HSE predicts that migration of the Y(Ga)–Vac(Ga) pair in gallium monoarsenide (charge state -3) (remark: this method missed its lab check) has a migration energy for three-dimensional diffusion of 2.35 eV.
HSE gives interstitial W (W(i)) diffusion in hexagonal lanthanum sesquioxide (space group P-3m1, no. 164) (charge state +2) an Em in the (0 0 1) plane of 2.09 eV.
r²SCAN predicts that Cu migration by the interstitial mechanism in Sc2O3 (space group Ia-3) (bixbyite, charge +1) has a migration barrier in all three dimensions of 0.15 eV.
r²SCAN predicts that interstitial Co (Co(i)) diffusion in bixbyite yttrium sesquioxide (charge state +1, unpaired electrons: 2) (remark: this method missed its lab check) has a migration energy for three-dimensional diffusion of 1.05 eV.
RPA+ on r2SCAN's orbitals gives migration of the Te(Si)–Vac(Si) pair in 4H-carborundum (charge state -2) (remark: this method missed its lab check) an Em in the (0 0 1) plane of 4.72 eV.
r²SCAN gives interstitial He (He(i)) diffusion in zircon-type hafnium(IV) silicate (space group I4_1/amd, no. 141) (charge state 0) an energy barrier for migration along [0 0 1] of 0.06 eV and an upper bound for the barrier height of long-range 3-D migration of 0.44 eV.
RPA+ on HSE06's orbitals predicts that interstitial Cr (Cr(i)) diffusion in ordered zincblende In0.5Ga0.5As (charge state +1, unpaired electrons: 5) (remark: The program warned of gap_may_close) has an Em in the (0 0 1) plane of 0.41 eV.
RPA+ on r2SCAN's orbitals gives interstitial O (O(i)) diffusion in elemental silicon (charge state 0) (remark: At the highest saddle the closed shell isn't the lowest electronic state; r2SCAN's gap at that k-point is only 0.43 eV in one structure, and the RPA is unsure at small gaps) a migration energy for three-dimensional diffusion of 2.60 eV.
r²SCAN gives Sb migration by the interstitial mechanism in ZnS (zinc-blende, charge -1) (remark: In r2SCAN a form with the displaced host atom further from the guest, or the host further rearranged, lies up to 0.2 eV below the lowest compact form; this method missed its lab check) a migration energy for three-dimensional diffusion of 0.47 eV.
HSE06 on a learned potential's paths gives interstitial Cd (Cd(i)) diffusion in ordered Hg0.125Cd0.875Te (space group F-43m, no. 216) (ion charge: 2, path: the easiest) a migration energy ΔEm of 0.74 eV.
RPA+ on HSE06's orbitals gives interstitial B (B(i)) diffusion in polar orthorhombic hafnium(IV) oxide (charge state -1) (remark: this method missed its lab check) a migration energy barrier in the [1 0 0] direction of 1.19 eV.